formula	symmetry	method	result
Br3 Cd1 P1 Zn2	No. 6	r2SCAN+rVV10 shifted to the HSE06 gap	theoretical onset above band gap 0.32 eV; onset of direct absorption at 10 per μm 3.91 eV; direct absorption at 589 nm 0.00 per μm; efficiency of an ideal solar cell 0.5 μm thick by direct absorption 6.2 %
Ag1 Br1 Cl6 Mo1	No. 1	r2SCAN+rVV10 shifted to the HSE06 gap	theoretical onset above band gap 0.11 eV; onset of direct absorption at 10 per μm 1.02 eV; efficiency of an ideal solar cell 0.5 μm thick by direct absorption 24.0 %